Computed values

We ran r2SCAN+rVV10 on FeTaSe4 [P2/m] and found that its magnetic moment is 0.00 Bohr magnetons per atom.
When tetragonal Ba2Au4Zn3Bi intermetallic [#115] is calculated with DFT-r2SCAN, the Bi 6s orbital occupancy per atom is 1.9, the centre of gravity of the occupied Bi 6s states with respect to the Fermi energy is -11.09 eV, the Bi 6p orbital occupancy per atom is 4.1 and the centre of gravity of the occupied Bi 6p states with respect to the Fermi energy is -2.90 eV.
We ran r2SCAN+rVV10 with HSE06 band edges on a Te antisite on the Bi site (Te_Bi) in rhombohedral Bi2Te3 [#166] (in the growth regime where the defect forms most readily) and found that its formation energy at the VBM for charge state +1 is 0.14 eV, its formation energy at the VBM for charge state 0 is 0.84 eV and its formation energy at the VBM for charge state -1 is 1.20 eV.
We ran DFT-r2SCAN on orthorhombic YIrGa4 intermetallic [#63] and found that its Ga 4p orbital occupancy per atom is 2.0 and its centre of gravity of the occupied Ga 4p states with respect to the Fermi energy is -3.66 eV.
We ran DFT-r2SCAN on trigonal Nb4V2Mo3 intermetallic [#164] and found that its theoretical energy band gap is 0.00 eV.
When Zr6AuAg [Pm-3] is calculated with r2SCAN+SOC, the ΔHf is -0.21 eV atom⁻¹.
We ran r2SCAN+rVV10 on Tl3LaPu2Te6 [C2/m] and found that its ΔE to next VB (same spin) is 0.03 eV.
When monoclinic Tl2YAcS4 (thallium yttrium actinium sulfide) [#10] is calculated with r2SCAN+rVV10, the distance between the nearest yttrium and sulfur atoms is 2.76 Å, the distance between the nearest actinium and sulfur atoms is 2.95 Å and the distance between the nearest thallium and sulfur atoms is 3.18 Å.
When tetragonal ordered Hf0.5Ti0.5Au2 [#123] is calculated with r2SCAN + spin-orbit coupling, the hafnium orbital moment m_orb for S ∥ a is -0.005 μB.
When monoclinic Cs8SeSTe2 [#10] (constrained to the Rb8SeSTe2 lattice) is calculated with DFT-r2SCAN, the theoretical lowest direct band-gap energy E_dir is 2.365 eV.
When monoclinic Ag2AuAlF6 (silver gold aluminum fluoride) [#12] is calculated with r2SCAN + spin-orbit coupling, the undoped Seebeck coefficient at 900 K is -743 μV/K.
When monoclinic Na3PaSn2Se6 (sodium protactinium tin selenide) [#12] is calculated with r2SCAN+rVV10, the Se 4p orbital occupancy per atom is 4.6 and the Se 4p-band center vs. VBM (occupied states) is -2.46 eV.
We ran DFT-r2SCAN on orthorhombic Ti2Rh5Ga intermetallic [#55] and found that its R at λ = 450 nm is 63 %, its R at λ = 550 nm is 60 %, its R at λ = 633 nm is 59 % and its R at λ = 650 nm is 58 %.
When W3Al2GeSi3 [C2] is calculated with DFT-r2SCAN, the interband ε2 at 3 eV is 19 and the interband ε2 at 5 eV is 23.
We ran r2SCAN+U on trigonal LaFeIrO6 (lanthanum iron iridium oxide) [#149] and found that its electron DOS effective mass is 1.9 m₀, its effective DOS Nc (T = 300 K) is 6.5e+19 per cm³, its separation between the lowest conduction band and the next one of the same spin is 0.37 eV, its valence-band hole effective mass is 5.9 m₀, its hole DOS mass mdh is 14 m₀ and its VB effective density of states at room temperature is 1.3e+21 per cm³.
When orthorhombic Ag2RhF5 (silver rhodium fluoride) [#63] is calculated with DFT-r2SCAN, the Eg (r2SCAN, no SOC) is 0.86 eV.
When a dilute Se solute in Ti2C [Fd-3m] is calculated with DFT-r2SCAN (remark: it replaces C; with a chemical potential of -2.26 eV for the replaced atom), the solution energy referenced to the solute's elemental chemical potential is -0.41 eV.
We ran DFT-r2SCAN on tetragonal Zr12AgIn3 intermetallic [#123] and found that its (ρλ)_max (worst transport axis) is 18.0 ×10⁻¹⁶ Ω m².
We ran r2SCAN shifted to the HSE06 gap on monoclinic LiSrInO3 (lithium strontium indium oxide) [#11] and found that its refractive index for 589 nm light polarised at an angle of 24° to the a-axis is 1.88, its refractive index (589 nm, 39° from c) is 1.90 and its refractive index n along [010] at λ = 589 nm is 1.91.
We ran r2SCAN+rVV10 and r2SCAN on alpha-V2O5 and found that its Froehlich coupling parameter of the electron polaron is 2.80, its electron polaron stabilization energy is 255 meV, its hole Fröhlich coupling constant is 3.08 and its binding energy of the hole polaron is 290 meV.
When amorphous Ta86Bi14 oxide is calculated with r2SCAN with HSE06's shift (remark: a learned potential made the glass), the theoretical band gap energy by the Tauc method is 4.489 eV and the optical constant n at 633 nm is 2.142.
We ran DFT-r2SCAN on monoclinic CaYSc2S4 (calcium yttrium scandium sulfide) [#10] and found that its L* value is 73, its a* is 7, its b* is 64 and its C* (CIELAB color) is 65.
When Ru on Zr's site in ZrO2 [P42/nmc] (in the growth that favours it most) is calculated with r2SCAN with HSE06 band edges (remark: further charges may be stable), the formation energy at the VBM for charge state +3 is -3.20 eV, the formation energy at the VBM for charge state -1 is 5.11 eV, the formation energy at the VBM for charge state -2 is 9.59 eV and the formation energy at the VBM for charge state -3 is 13.88 eV.
When monoclinic KLaSiS4 [#4] is calculated with r2SCAN+rVV10, the stiffness coefficient c46 is -1.2 GPa.
We ran DFT-HSE06 on Li2SiSO6 [R3] and found that its ΔHf is -1.87 eV atom⁻¹.
We ran DFT-r2SCAN on tetragonal Ni4Pt5Ag intermetallic [#123] and found that its (ρλ)_max (worst transport axis) is 17.0 ×10⁻¹⁶ Ω m² and its spin polarization of the current is 46 %.
We ran DFT-r2SCAN on orthorhombic W2CrAl intermetallic [#71] and found that its optical absorption per unit volume of a small spherical particle in water between 400 and 700 nm is 8.0 μm²/μm³ and its optical absorption per unit volume of a small spherical particle in water between 700 and 1350 nm is 2.9 μm²/μm³.
When rhombohedral Sr2Re6S11 (strontium rhenium sulfide) [#167] is calculated with DFT-r2SCAN, the average on-site force constant of Sr is 43 N/m, the average on-site force constant of Re is 520 N/m and the average on-site force constant of S is 164 N/m.
When tetragonal ordered AlP0.8Sb0.2 [#119] is calculated with DFT-r2SCAN, the harmonic average of the effective mass of holes over crystal directions is 0.387 m₀.
We ran HSE06+D3(BJ) on triclinic C10H12P2O8S2 [#2] (remark: doubtful) and found that its electron effective mass is 2.62 m₀.
We ran r2SCAN shifted to the HSE06 gap on trigonal CdZnSeS [#156] and found that its RI (long-wavelength limit) is 2.37, its ε_inf is 5.61, its real refractive index (589 nm) is 2.56, its optical birefringence (λ → ∞) is 0.025, its 589 nm birefringence is 0.012 and its lowest photon energy with direct absorption coefficient α_dir ≥ 1 μm⁻¹ is 2.28 eV.
When tetragonal Cs2TcOBr5 [#107] is calculated with DFT-HSE06, the theoretical energy band gap is 2.12 eV.